Dy2FeN3 (space group Immm), interstitial B by r²SCAN (remark: 4f moments left out) -> volume that one added B atom takes up 9.0 Å³, change of the cell's net moment with one B atom added 1.78 μB